Computed values

FeCu4Ge2S7 (C2, monoclinic)
functional: r²SCAN and PBEsol+U
optical permittivity ε_opt: 11.5
phonon contribution to the static permittivity: 1.75
index of refraction (n): 3.39
optical anisotropy Δn: 0.160
below-bandgap Fresnel reflectance: 0.296
electronic polarisability: 47.6 Å³ per formula unit